[PBEsol+DMFT] Pt2Pd3Li [P4/mmm]: Sommerfeld constant = 19.104 mJ/(mol K²)
[PET-OMAD-S (machine-learned potential)] ordered Sn0.25Si0.75 [P-6m2]: lowest optical phonon frequency at Γ (imaginary shown as negative) = 38.78 cm-1, mean coefficient of linear thermal expansion at T = 300 K = 3.533 10⁻⁶/K, linear thermal expansion coefficient perpendicular to the c axis at 300 K = 4.801 10⁻⁶/K, CTE ∥ c at 300 K = 0.998 10⁻⁶/K, average Grüneisen parameter at 300 K = 0.485, Cp(300 K) = 21.51 J/(mol K)
[PBEsol+DMFT] 1T-niobium ditelluride (NbTe2): Sommerfeld constant = 5.847 mJ/(mol K²) [lab value: NbTe2 (C2/m): Sommerfeld coefficient = 3 mJ/(mol K²)]
[PET-OMAD-S (machine-learned potential)] wolframite-type gallium niobate (GaNbO4): lowest optical phonon frequency at Γ (imaginary shown as negative) = 134.0 cm-1, mean coefficient of linear thermal expansion at T = 300 K = 6.554 10⁻⁶/K, average Grüneisen parameter at 300 K = 1.282, Cp(300 K) = 114.12 J/(mol K), 298.15 K entropy = 105.36 J/(mol K)
[r2SCAN meta-GGA] VMnNi14 [P4/mmm]: ΔE_hull = 32 meV/atom, E_coh per atom = 4.64 eV atom⁻¹, electronic density of states at the Fermi level N(EF) = 1.21 per eV per atom, unenhanced Sommerfeld coefficient γ = 45.4 mJ/(mol K²), ρ_calc = 8.92 g/cm³
[r2SCAN, harmonic, at constant volume] Zr4Mo3Re3Tc2 [P-6m2]: harmonic phonon specific heat Cph at 298 K using the r2SCAN functional = 284 J/(mol K)
[DFT (PBEsol)] B2AsBi [P-4m2]: 298.15 K entropy = 85.24 J/(mol K)
[r2SCAN meta-GGA] CuSc2SeS3 [R-3m]: ΔE_hull = 86 meV/atom, E_coh per atom = 4.88 eV atom⁻¹, electronic density of states at the Fermi level N(EF) = 0.43 per eV per atom, unenhanced Sommerfeld coefficient γ = 7.00 mJ/(mol K²), ρ_calc = 3.77 g/cm³
[PET-MAD, harmonic, at constant volume, on a structure that the potential relaxed and DFT didn't] gallium (Ga) [Immm]: constant-volume heat capacity CV at 298 K (MLIP, harmonic approximation) = 23.9 J/(mol K) [lab value: Ga (Cmce): heat capacity = 25.86 J/(mol K) (298 K)]
[r2SCAN meta-GGA] LuY3O6 [C2]: Cv (T = 50 K) = 27 J/(mol K), Cv (T = 100 K) = 81 J/(mol K), Cv (T = 200 K) = 163 J/(mol K), Cv (T = 298 K) = 201 J/(mol K), Cv (T = 600 K) = 235 J/(mol K), Cv (T = 1000 K) = 244 J/(mol K)
[PBEsol+DMFT] FeReAu2Ga4 [Pmm2], superlattice, 1/1 stacking: Sommerfeld constant = 24.176 mJ/(mol K²)
[r2SCAN meta-GGA] Ca2RuGa6 [P-3m1]: ΔE_hull = 105 meV/atom, E_coh per atom = 3.50 eV atom⁻¹, electronic density of states at the Fermi level N(EF) = 0.30 per eV per atom, unenhanced Sommerfeld coefficient γ = 6.39 mJ/(mol K²), ρ_calc = 5.94 g/cm³
[r2SCAN meta-GGA] Nb10Ge7 [P-31m]: ΔE_hull = 8 meV/atom, E_coh per atom = 5.90 eV atom⁻¹, electronic density of states at the Fermi level N(EF) = 0.57 per eV per atom, unenhanced Sommerfeld coefficient γ = 23.0 mJ/(mol K²), ρ_calc = 8.39 g/cm³
[DFT (PBEsol)] 4H-silicon carbide (SiC) [P63mc]: 298.15 K entropy = 17.192 J/(mol K) [lab value: SiC (phase not stated): standard entropy = 16.5 J/(mol K) (298 K)]
[r2SCAN meta-GGA] Cu11P3 [Amm2]: ΔE_hull = 94 meV/atom, E_coh per atom = 3.77 eV atom⁻¹, electronic density of states at the Fermi level N(EF) = 0.16 per eV per atom, unenhanced Sommerfeld coefficient γ = 5.2 mJ/(mol K²), ρ_calc = 7.98 g/cm³
[r2SCAN meta-GGA] X1-holmium monosilicate (Ho2SiO5): vibrational entropy at 50 K = 11.2 J/(mol K), vibrational entropy at 100 K = 40.8 J/(mol K), vibrational entropy at 200 K = 101.6 J/(mol K), vibrational entropy at 298 K = 153.6 J/(mol K), vibrational entropy at 600 K = 268.0 J/(mol K), vibrational entropy at 1000 K = 363.2 J/(mol K)